At the DFT (r2SCAN) level, the (11-2) surface of Fe6Ge5 (space group C2/m) shows a surface formation energy of 1.3 J m-2.

At the DFT (r2SCAN) level, the (131) surface of Nb5Ru (space group Cmmm) shows a surface formation energy of 2.4 J m-2.

At the DFT (r2SCAN) level, the (310) Mo4VSi3 surface (space group I4/mcm, No. 140) shows a surface formation energy of 2.7 J m-2.

At the DFT (LDA) level, the (100) Zn2Au2Sr surface (space group P4/nmm, No. 129) (thickness t = 4.5 Å) (remark: doubtful: it includes the strain energy of another functional's geometry) shows a surface formation energy of 1.2 J m-2.

At the DFT (r2SCAN) level, the (110) low-temperature orthorhombic CuLa2O4 surface (terminated by half a plane of Cu, with La beneath) shows a surface formation energy of 1.0 J m-2.

According to DFT (r2SCAN), the (010) surface of CdIn2GeN4 (space group Pmn21) has a surface formation energy of 1.4 J m-2.

At the DFT (r2SCAN) level, the (100) surface of NaHfPd6 (space group P4/mmm) shows a surface formation energy of 1.2 J m-2.

At the DFT (r2SCAN) level, the (101) Th3NiN2 surface (space group Cmcm, No. 63) (nonmagnetic calculation) shows a surface formation energy of 1.2 J m-2.

At the DFT (r2SCAN) level, the (101) surface of BaOs2P2 (space group I4/mmm) (ending in half a plane of Ba over Os) shows a surface formation energy of 1.6 J m-2.

At the r2SCAN+U level, the (10-2) Rb2Mn(SO4)2·6H2O surface (space group P21/c, No. 14) (H-terminated, with H and H beneath) shows a surface formation energy of 0.2 J m-2.

At the r2SCAN+U level, the (01-12) MoGaF6 surface (space group R-3, No. 148) (F-terminated, with 2 F beneath) shows a surface formation energy of 0.8 J m-2.

At the DFT (r2SCAN) level, the (001) AlTi4N2 surface (space group Cmcm, No. 63) shows a surface formation energy of 2.1 J m-2.

According to DFT (r2SCAN), the (011) surface of CuPS (space group Pnma) has a surface formation energy of 0.5 J m-2.

At the DFT (r2SCAN) level, the (013) Co2Ge surface (space group Pnma, No. 62) shows a surface formation energy of 1.4 J m-2.

According to DFT (r2SCAN), the (11-1) AlK3O3 surface (space group C2/m, No. 12) has a surface formation energy of 0.4 J m-2.

According to PET-OMat-S (machine-learned potential), the (010) Al2Ni2CoTi surface (space group Cmmm, No. 65) (thickness t = 6.2 Å) has a surface formation energy of 1.4 J m-2.

According to DFT (r2SCAN), the (210) Cu9SrSi2 surface (space group I41/amd, No. 141) has a surface formation energy of 1.3 J m-2.

At the DFT (r2SCAN) level, the (010) Pd2As surface (space group Cmc21, No. 36) (As-terminated, with Pd and Pd beneath) shows a surface formation energy of 1.0 J m-2.

At the DFT (r2SCAN) level, the (11-22) Zr3Sc2Si3 surface (space group P63/mcm, No. 193) shows a surface formation energy of 1.7 J m-2.

At the r2SCAN+D4 level, the (101) TiS3 surface (space group P21/m, No. 11) shows a surface formation energy of 0.3 J m-2.

At the DFT (r2SCAN) level, the (011) In2La surface (space group Imma, No. 74) (La-terminated, with In beneath) shows a surface formation energy of 0.8 J m-2.

According to DFT (r2SCAN), the (0001) Sm3La5O12 surface (space group P3m1, No. 156) has a surface formation energy of 0.9 J m-2.

According to DFT (r2SCAN), the (321) GaPtTi6 surface (space group Pm-3, No. 200) has a surface formation energy of 2.1 J m-2.

At the r2SCAN+U level, the (100) surface of Tl2Mn3F8 (space group Cmmm) shows a surface formation energy of 0.4 J m-2.